Simulation summary

Boltzmann equation in PET-MAD, on a structure that the potential relaxed and DFT didn't run on Ba₂MgWO₆ (space group Fm3̄m), temperature: 300 finished: wave-like tunneling fraction of κ_L at room temperature from the Boltzmann transport equation with a machine learning potential = 3.60 %, τ_4ph⁻¹/τ_tot⁻¹ for heat-carrying phonons at room temperature (machine-learned potential, Boltzmann equation) = 6.4 %, phonon mean free path at which the normalized cumulative κ_L reaches 0.5 (BTE with an MLFF, T = 300 K) = 36.3 nm, κ_ph(300 K) along a from Boltzmann transport with a machine-learned force field = 8.14 W/m-K, κ_ph,b (300 K, MLIP + BTE) = 8.14 W/m-K, c-axis lattice thermal conductivity at room temperature from the Boltzmann transport equation with a machine-learned potential = 8.14 W/m-K
r2SCAN run on Tm₂NiSn₆ (space group Cmmm), Sn-119 Moessbauer spectrometry finished: ⟨δ⟩ relative to CaSnO₃ or SnO₂ = 2.06 mm/s
r2SCAN run on LuHfH₄ (space group P4/mmm) finished: g(E_F) = 0.12 per eV per atom
WC run on Mg2GaSbN4 (space group Pmc21) (remark: doubtful: it includes the strain energy of another functional's geometry) finished: formation energy = -0.43 eV per atom
r2SCAN+rVV10 run on F-43m BN(110) on monolayer HfS2 (remark: this method missed its lab check) finished: out-of-plane high-frequency dielectric constant of the film = 4.47
r2SCAN+rVV10 run on Sr₂CdSbP (space group Cmc2₁) finished: 3p orbital population per P atom (occupied states) = 4.8, phosphorus 3p band centre (filled states only, valence band top at zero) = -1.91 eV
HSE06 run on ScCdGaAl (space group Pmmm) finished: min. optical phonon freq. at Γ (imag. as negative) = 100.6 cm-1
r2SCAN+rVV10 run on CsK₃In₂Cl₆ (space group C2/m) finished: hole effective mass at 18° from the c axis = 9.4 m0, b-axis hole effective mass = 10 m0, hole eff. mass (18° from bc-plane normal) = 15 m0
r2SCAN run on Ba3Mg2Au4 (space group C2/m) finished: 5p orbital population per Ba atom (occupied states) = 6.0, occupied Ba 5p band centre relative to E_F = -14.16 eV, 5d orbital population per Au atom (occupied states) = 9.8, occupied Au 5d band centre relative to E_F = -4.71 eV
r2SCAN+U+rVV10 run on FeBr₂·4H₂O (space group P2₁/c) finished: μ_0M_s = 0.27 T
r2SCAN run on K₃VO₂(SO₄)₂ (space group P2₁) (remark: signs depend on the cell's orientation) finished: r22 (electronic contribution) = -1.85 pm/V, r32 (electronic contribution) = 0.04 pm/V, r41 (electronic contribution) = -0.31 pm/V, r63 (electronic contribution) = -0.29 pm/V, r43 (electronic contribution) = 0.04 pm/V, r52 (electronic contribution) = -0.30 pm/V
PBEsol + spin-orbit coupling run on Nb₄GaSnC₂ (space group P6̄m2) finished: electron-phonon interaction constant λ_el-ph = 0.48, relative contribution of the three lowest phonon branches to λ = 15 %, superconducting T_c = 1.3 K, superconducting Tc from anisotropic theory = 1.6 K, superconducting transition temperature from the McMillan formula = 1.6 K, Tc (Allen-Dynes) = 1.6 K
r2SCAN+rVV10 run on 1L GaS on a WSi₂ (110) electrode finished: unrelaxed W_sep = 0.617 J m⁻², interfacial separation d_int = 2.819 angstrom, work function Φ of the contact = 4.341 eV, E_vac(with sheet) − E_vac(without sheet) = -0.166 eV
LDA run on B4P3Sb (space group P3m1) finished: volume = 12.8 Å³ per atom
r2SCAN run on FePd6Zn5 (space group C2/m) finished: largest local spin moment inside an integration sphere = 3.34 Bohr magnetons
r2SCAN run on Li₂In₂GeS₆ (space group Cc) finished: shear modulus = 18.2 GPa, Young's modulus = 45.3 GPa, Poisson's ratio = 0.24, density ρ = 3.34 g/cm^3, bulk modulus = 28.7 GPa, universal anisotropy factor A_U = 0.28 [observed: density = 3.444 g/cm³ (monoclinic, calculated from X-ray cell)]